Calculated properties

Q: What does MS0 give for AgHg2InTe2Se2 (Fmm2)?
A: The excess enthalpy over a mechanical mixture of I-42m AgHg2InSe4 and I-42m AgHg2InTe4 is 10.31 meV atom⁻¹.